Simulation summary

ordered Mg0.5Zn0.5O [P-4m2, #115] was studied in DFT-LDA, where its hole effective mass (harmonic mean over directions) equals 0.856 m₀.

Sr6CN2Se [P4/mmm] was studied in r²SCAN, where its hole effective mass (harmonic mean over directions) equals 0.234 m₀.

Within optB86b-vdW, rock-salt SrS [Fm-3m] (-0.5% uniaxial strain along [001]) is found to have a hole effective mass (harmonic mean over directions) of 0.519 m₀, an elastic strain energy of 0.297 meV atom⁻¹ and a uniaxial normal stress (compression negative) of -0.619 GPa.

ZnCa2N2 [I4/mmm, #139] (-0.8% biaxial strain in the (001) plane) was studied in GLLB-SC, where its hole effective mass (harmonic mean over directions) equals 0.999 m₀.

Within GGA-PBEsol, TeSe2 [P43212, #96] (+2% biaxial strain in the (110) plane, other dimensions held) is found to have a hole effective mass (harmonic mean over directions) of 0.493 m₀.

ordered Mg0.25Zn0.5Cd0.25O [Pm, #6] was studied in GGA-PBE, where its hole effective mass (harmonic mean over directions) equals 0.484 m₀.

Within GGA-PBEsol, YAl3N4 [C2/m] is found to have a hole effective mass (harmonic mean over directions) of 0.531 m₀.

Within revTPSS, β-SiC (-2.4% biaxial strain in the (001) plane) (remark: doubtful) is found to have a hole effective mass (harmonic mean over directions) of 0.497 m₀. Measurements on unstrained SiC (3C, F-43m) find a hole mass of 0.45 m_e.

ordered Sc0.5Al0.5N [R3m, #160] (on the lattice of GaAlN2) was studied in GGA-PBE (remark: doubtful), where its hole effective mass (harmonic mean over directions) equals 3.713 m₀.

V2O5 [C2/m, #12] (on the lattice of Nb2O5) was studied in PBE+U, where its hole effective mass (harmonic mean over directions) equals 2.130 m₀.

ordered Mg0.5Cd0.5SnO3 [R3, #146] was studied in rSCAN, where its hole effective mass (harmonic mean over directions) equals 2.156 m₀.

Within GGA-PBE, SnCdO3 [R32, #155] (+0.8% biaxial strain in the (11-20) plane) (remark: doubtful) is found to have a hole effective mass (harmonic mean over directions) of 1.662 m₀.

zinc-blende AlAs was studied in DFT-LDA, where its hole effective mass (harmonic mean over directions) equals 0.222 m₀.

Within PBE+D3, berndtite (SnS2) [P-3m1, #164] (-1% biaxial strain in the (0001) plane) is found to have a hole effective mass (harmonic mean over directions) of 0.595 m₀, an elastic strain energy of 2.186 meV atom⁻¹ and an average in-plane stress (tensile positive) of -1.520 GPa.

B3N2P [I-4m2, #119] was studied in DFT-LDA (remark: doubtful), where its hole effective mass (harmonic mean over directions) equals 0.280 m₀.

Within PBE+D3(BJ)+SOC, zinc-blende CdTe (+1.2% biaxial strain in the (001) plane) is found to have a hole effective mass (harmonic mean over directions) of 0.088 m₀. In experiments on unstrained CdTe (F-43m), the hole mass is 0.72 m_e.